Computed values

When electrons in YCuOS (P4/nmm) is calculated with HSE06 + spin-orbit coupling, the maximum PF/τ at 300 K is 2.5 ×10¹⁰ W/(m K² s), the maximum PF/τ at 600 K is 7.4 ×10¹⁰ W/(m K² s) and the maximum PF/τ at 900 K is 19 ×10¹⁰ W/(m K² s).
When conduction-band electrons in Mg₂AlTaN₄ (Pmn2₁) is calculated with HSE06 + spin-orbit coupling, the highest power factor normalised by the relaxation time at 300 K with a Seebeck coefficient of magnitude no less than 100 microvolts per K is 4.9 ×10¹⁰ W/(m K² s).